compound; space group; functional; result
BaFe2(SeO3)4; P2/c; r2SCAN+U; "average phonon frequency of the Ba atoms 84 cm-1; average phonon frequency of the Fe atoms 242 cm-1; average phonon frequency of the Se atoms 254 cm-1; average phonon frequency of the O atoms 425 cm-1"
O3-NaCoO2; R-3m; r2SCAN+U; "average phonon frequency of the Na atoms 252 cm-1; average phonon frequency of the Co atoms 346 cm-1; average phonon frequency of the O atoms 509 cm-1"
LiZnN; F-43m, #216; DFT-r2SCAN; "average phonon frequency of the Li atoms 464 cm-1; average phonon frequency of the Zn atoms 173 cm-1; average phonon frequency of the N atoms 456 cm-1"
Tb3FeAlS7; P63, #173; DFT-r2SCAN; "average phonon frequency of the Tb atoms 99 cm-1; average phonon frequency of the Fe atoms 136 cm-1; average phonon frequency of the Al atoms 343 cm-1; average phonon frequency of the S atoms 244 cm-1"
Sr6ScAl(BO3)6; R-3, #148; DFT-r2SCAN; "average phonon frequency of the Sr atoms 141 cm-1; average phonon frequency of the Sc atoms 277 cm-1; average phonon frequency of the Al atoms 415 cm-1; average phonon frequency of the B atoms 901 cm-1; average phonon frequency of the O atoms 483 cm-1"
Au2InTe3; Cc, #9; r2SCAN+rVV10; "average phonon frequency of the Au atoms 64 cm-1; average phonon frequency of the In atoms 109 cm-1; average phonon frequency of the Te atoms 116 cm-1"
TbCrTeO6; P-31c, #163; r2SCAN+U; "average phonon frequency of the Tb atoms 124 cm-1; average phonon frequency of the Cr atoms 332 cm-1; average phonon frequency of the Te atoms 263 cm-1; average phonon frequency of the O atoms 471 cm-1"
PrAl3(BO3)4; C2/c, #15; DFT-r2SCAN; "average phonon frequency of the Pr atoms 139 cm-1; average phonon frequency of the Al atoms 412 cm-1; average phonon frequency of the B atoms 914 cm-1; average phonon frequency of the O atoms 546 cm-1"
Cu2MnTe2; F-43m, #216; DFT-r2SCAN; "average phonon frequency of the Cu atoms 119 cm-1; average phonon frequency of the Mn atoms 123 cm-1; average phonon frequency of the Te atoms 114 cm-1"
RhAsS; P213; DFT-r2SCAN; "average phonon frequency of the Rh atoms 204 cm-1; average phonon frequency of the As atoms 221 cm-1; average phonon frequency of the S atoms 323 cm-1"
luzonite-type In3GaAs4; P-43m, #215; r2SCAN+rVV10; "average phonon frequency of the In atoms 123 cm-1; average phonon frequency of the Ga atoms 163 cm-1; average phonon frequency of the As atoms 176 cm-1"
Tb2Co(SO4)2(TeO3)2; P-1; r2SCAN+U; "average phonon frequency of the Tb atoms 133 cm-1; average phonon frequency of the Co atoms 215 cm-1; average phonon frequency of the Te atoms 187 cm-1; average phonon frequency of the S atoms 687 cm-1; average phonon frequency of the O atoms 478 cm-1"
ZnMn3O7; R-3, #148; r2SCAN+U; "average phonon frequency of the Zn atoms 185 cm-1; average phonon frequency of the Mn atoms 344 cm-1; average phonon frequency of the O atoms 495 cm-1"
BaAgP; P63/mmc, #194; r2SCAN+rVV10; "average phonon frequency of the Ba atoms 88 cm-1; average phonon frequency of the Ag atoms 95 cm-1; average phonon frequency of the P atoms 211 cm-1"
AgAsF6; R-3, #148; DFT-r2SCAN; "average phonon frequency of the Ag atoms 70 cm-1; average phonon frequency of the As atoms 345 cm-1; average phonon frequency of the F atoms 341 cm-1"
Fr2VCl6; I4/mmm; r2SCAN+U+rVV10; "average phonon frequency of the Fr atoms 46 cm-1; average phonon frequency of the V atoms 242 cm-1; average phonon frequency of the Cl atoms 167 cm-1"
CuAlCOCl4; P-1; r2SCAN+rVV10; "average phonon frequency of the Cu atoms 127 cm-1; average phonon frequency of the Al atoms 362 cm-1; average phonon frequency of the C atoms 666 cm-1; average phonon frequency of the O atoms 448 cm-1; average phonon frequency of the Cl atoms 177 cm-1"
MgZnMn2O6; R3, #146; r2SCAN+U; "average phonon frequency of the Mg atoms 323 cm-1; average phonon frequency of the Zn atoms 175 cm-1; average phonon frequency of the Mn atoms 349 cm-1; average phonon frequency of the O atoms 479 cm-1"
Eu(SeO3)Cl; Pnma; DFT-r2SCAN; "average phonon frequency of the Eu atoms 126 cm-1; average phonon frequency of the Se atoms 250 cm-1; average phonon frequency of the Cl atoms 132 cm-1; average phonon frequency of the O atoms 406 cm-1"
rocksalt HfC; Fm-3m, #225; DFT-r2SCAN; "average phonon frequency of the Hf atoms 160 cm-1; average phonon frequency of the C atoms 564 cm-1"
CuCo3Sn2S8; Imm2, #44; DFT-r2SCAN; "⟨ω_ph⟩ 233 cm-1; first-moment Debye temperature 446 K; widest phononic band gap 0 cm-1; vibrational energy at 0 K 43.3 meV per atom; specific heat at constant volume at 298 K 0.423 J g⁻¹ K⁻¹"
NiMn2O6; P-31m, #162; r2SCAN+U; "average phonon frequency of the Ni atoms 215 cm-1; average phonon frequency of the Mn atoms 290 cm-1; average phonon frequency of the O atoms 449 cm-1"
Ba4Ga2O7; P21/c, #14; DFT-r2SCAN; "average phonon frequency of the Ba atoms 98 cm-1; average phonon frequency of the Ga atoms 249 cm-1; average phonon frequency of the O atoms 349 cm-1"
BaNi(SO4)2; C2/m, #12; r2SCAN+U; "average phonon frequency of the Ba atoms 90 cm-1; average phonon frequency of the Ni atoms 216 cm-1; average phonon frequency of the S atoms 690 cm-1; average phonon frequency of the O atoms 512 cm-1"
ScPSe2S2; P-1, #2; r2SCAN+rVV10; "average phonon frequency of the Sc atoms 198 cm-1; average phonon frequency of the P atoms 390 cm-1; average phonon frequency of the Se atoms 140 cm-1; average phonon frequency of the S atoms 252 cm-1"
InSnTe; R-3m; r2SCAN+rVV10; "average phonon frequency of the In atoms 108 cm-1; average phonon frequency of the Sn atoms 129 cm-1; average phonon frequency of the Te atoms 95 cm-1"
CeCu2In; Fm-3m; DFT-r2SCAN; "average phonon frequency of the Ce atoms 121 cm-1; average phonon frequency of the Cu atoms 96 cm-1; average phonon frequency of the In atoms 106 cm-1"
CaCrTeO6; P-31c, #163; DFT-r2SCAN; "average phonon frequency of the Ca atoms 196 cm-1; average phonon frequency of the Cr atoms 342 cm-1; average phonon frequency of the Te atoms 246 cm-1; average phonon frequency of the O atoms 466 cm-1"
Li3Zn2SbO6; C2/m, #12; DFT-r2SCAN; "average phonon frequency of the Li atoms 304 cm-1; average phonon frequency of the Zn atoms 179 cm-1; average phonon frequency of the Sb atoms 240 cm-1; average phonon frequency of the O atoms 423 cm-1"
Ca3YAs3; P213, #198; DFT-r2SCAN; "average phonon frequency of the Ca atoms 175 cm-1; average phonon frequency of the Y atoms 129 cm-1; average phonon frequency of the As atoms 139 cm-1"
GdPS; Pnma, #62; DFT-r2SCAN; "average phonon frequency of the Gd atoms 112 cm-1; average phonon frequency of the P atoms 268 cm-1; average phonon frequency of the S atoms 248 cm-1"
AgAlGeTe4; I-4; r2SCAN+rVV10; "average phonon frequency of the Ag atoms 81 cm-1; average phonon frequency of the Al atoms 274 cm-1; average phonon frequency of the Ge atoms 180 cm-1; average phonon frequency of the Te atoms 104 cm-1"